Compound & Space group & Case & Theory & Remark & Result \\
\hline
Ni6SnZn5 & Cmmm & - & DFT-r2SCAN & - & per-atom electron population of the occupied Ni(3d) states 9.0; E_F-referenced center of mass of the occupied Ni 3d partial DOS -1.93 eV; per-atom electron population of the occupied Zn(3d) states 10; E_F-referenced center of mass of the occupied Zn 3d partial DOS -7.58 eV; per-atom electron population of the occupied Sn(5s) states 1.5; E_F-referenced center of mass of the occupied Sn 5s partial DOS -8.82 eV \\
CoCuO3 & R-3 & - & r2SCAN+U & - & √⟨u²⟩ per Cartesian component for Cu at 298 K 0.055 Å; √⟨u²⟩ per Cartesian component for Co at 298 K 0.048 Å; √⟨u²⟩ per Cartesian component for O at 298 K 0.062 Å \\
Fe7O18Ti5 & P1 & - & r2SCAN+U & - & mass density 4.83 g cm⁻³; energy above the convex hull of competing phases 11 meV atom⁻¹ \\
Co7Th2 & P63/mmc & - & DFT-r2SCAN & - & computed fundamental gap including spin–orbit effects 0.00 eV \\
CdSiSr & P63/mmc & - & DFT-r2SCAN & - & Sr-site V_zz -0.21 ×10²¹ V/m²; Sr-site field-gradient asymmetry parameter 0.00; magnitude of e²qQ/h at the Sr site 1.56 MHz; max. NQR freq. (Sr) 0.259 MHz; Cd-site V_zz 23.6 ×10²¹ V/m²; Cd-site field-gradient asymmetry parameter 0.00 \\
Ag6Mg2Zn3 & C2/m & - & DFT-r2SCAN & - & mass density 7.96 g cm⁻³ \\
S4Sc2Zn thiospinel & - & - & r2SCAN, at 300 K with vibrations & - & r2SCAN volume at room temperature including vibrational effects 20.82 Å³/atom \\
WMo3Se5Te3 & Pm & neutral W-on-Te antisite (site 3 of 3), 24-atom cell & r2SCAN+rVV10 & - & M_tot per cell 2 μ_B; highest spin moment of any atom 0.989 μ_B \\
AcLa7O8Se2Te2 & Amm2 & - & r2SCAN+rVV10 & - & shear modulus μ 35 GPa; modulus of elasticity 90 GPa \\
Mg2SSe & P-4m2 & - & DFT-r2SCAN & - & E_f -1.55 eV per atom \\
Zr3TaS8 & R-3m & - & r2SCAN+D3(BJ)-ATM & - & volume 22.3 Å³/atom \\
GaN with an a-Ga0.8Zn0.2O1.4 overlayer & - & - & DFT-r2SCAN & a learned potential made the glass & density of the dielectric 4.822 g cm⁻³; ion-clamped dielectric constant of the insulator 3.354 \\